Calculated properties

Crystal & Method & Remark & Result \\
\hline
GeS (001) (Pnma) covered by YIr$_2$ (110) (Fd$\bar{3}$m) & r2SCAN+rVV10 & this method failed a lab check: work of separation & W$_{sep}$ 2.50 J m-2 \\
MgGeN$_2$ (010) (Pna2$_1$) covered by TiH$_2$ (101) (I4/mmm), lattice match 3 & r2SCAN+rVV10 & this method failed a lab check: work of separation & W$_{sep}$ 1.85 J m-2 \\
Bi$_2$O$_2$Se (101) (I4/mmm) covered by Zn$_2$SnO$_4$ (001) (Imma) [spinel (100)] & r2SCAN+rVV10 & - & W$_{sep}$ 0.89 J m-2; shortest film–substrate distance 1.89 Å; interface dipole 0.35 eV \\
ZnS (10$\bar{1}$0) (P6$_3$mc) [4H polytype] covered by SrNb$_2$O$_6$ (011) (P2$_1$/c) & r2SCAN+rVV10 & - & W$_{sep}$ 0.794 J m-2; shortest film–substrate distance 1.96 Å; interface dipole -2.03 eV \\
Ta$_2$O$_5$ (111) (C2/c) covered by SrGeO$_3$ (10$\bar{1}$) (C2/c) & r2SCAN+rVV10 & - & W$_{sep}$ 1.20 J m-2; shortest film–substrate distance 1.90 Å; interface dipole -0.774 eV \\
Y$_2$SiO$_5$ (10$\bar{1}$) (C2/c) covered by SnO$_2$ (110) (P4$_2$/mnm) & r2SCAN+rVV10 & - & W$_{sep}$ 1.36 J m-2; shortest film–substrate distance 2.09 Å; interface dipole 1.30 eV \\
I4/mmm Ca4P2O(101) on Fm-3m Mg2Sn(111) & r2SCAN+rVV10 & - & W$_{sep}$ 1.09 J m-2; shortest film–substrate distance 2.38 Å; interface dipole -1.23 eV \\
YScO$_3$ (001) (Pnma) covered by HgCdTe$_2$ (100) (P$\bar{4}$m2) [zincblende (110)] & r2SCAN+rVV10 & - & W$_{sep}$ 0.63 J m-2; shortest film–substrate distance 2.22 Å; interface dipole 0.56 eV \\
ZrO$_2$ (11$\bar{1}$) (P2$_1$/c) covered by Nb (100) (Im$\bar{3}$m) & r2SCAN+rVV10 & this method failed a lab check: work of separation & W$_{sep}$ 2.28 J m-2 \\
BaO (100) (Fm$\bar{3}$m) covered by Si$_3$N$_4$ (11$\bar{2}$0) (P6$_3$/m), lattice match 2 & r2SCAN+rVV10 & - & W$_{sep}$ 2.90 J m-2; shortest film–substrate distance 1.63 Å; interface dipole 2.35 eV \\
F-43m YNiSb(110) on P42/mnm CoF2(100) & r2SCAN+rVV10 & - & W$_{sep}$ 1.69 J m-2; shortest film–substrate distance 2.16 Å; interface dipole -1.26 eV \\
Mo (100) (Im$\bar{3}$m) covered by Ta$_4$N$_5$ (001) (I4/m) & r2SCAN+rVV10 & - & W$_{sep}$ 5.52 J m-2; shortest film–substrate distance 2.04 Å; work function of Ta$_4$N$_5$ minus that of Mo -1.03 eV \\
ZrO$_2$ (100) (Pca2$_1$) covered by MoP$_2$ (010) (Cmc2$_1$) & r2SCAN+rVV10 & this method failed a lab check: work of separation & W$_{sep}$ 0.69 J m-2 \\
LaSF (001) (P4/nmm) covered by AgLaOS (102) (P4/nmm) & r2SCAN+rVV10 & - & W$_{sep}$ 1.24 J m-2; shortest film–substrate distance 2.32 Å; interface dipole -0.864 eV \\
Sr$_3$V$_2$O$_8$ (0001) (R$\bar{3}$m) covered by Ge$_4$As$_2$Te$_7$ (0001) (R$\bar{3}$m) & r2SCAN+rVV10 & - & W$_{sep}$ 0.307 J m-2; shortest film–substrate distance 3.33 Å; interface dipole 0.748 eV \\
Pm-3m BaNbO3(110) on Pbam Y4C5(010) & r2SCAN+rVV10 & - & W$_{sep}$ 1.68 J m-2; shortest film–substrate distance 1.96 Å; work function of BaNbO$_3$ minus that of Y$_4$C$_5$ 0.31 eV \\